First-principles data

hexagonal Ti$_5$Si$_3$, dilute Ga impurity / r2SCAN (remark: it replaces Si; with a chemical potential of -2.13 eV for the replaced atom) / dissolution energy from the elemental solute -1.31 eV
MnGa$_3$ in No. 136, neutral $\mathrm{Vac_{Mn}}$, Mn-rich / r2SCAN / unrelaxed formation energy E$_f$ 1.86 eV / total moment difference (final − initial) 1.4 μ_B
Li$_2$IrF in No. 194 / r2SCAN+rVV10, from the Fermi surface / mean plasma frequency 5.74 eV
Pt$_9$Cu$_3$B$_5$ in No. 189 / HSE06+SOC / S$_{undoped}$(300 K) -12 μV/K / S$_{undoped}$(600 K) -19 μV/K / S$_{undoped}$(900 K) -23 μV/K